{"compound": "Fe2Na2OSe2", "space_group": "I4/mmm, No. 139", "method": "DFT (r2SCAN)", "Neel temperature [K]": 95, "mean field temperature [K]": 284, "Curie Weiss temperature [K]": -100, "magnon bandwidth [meV]": 49, "fastest magnon speed [km/s]": 13}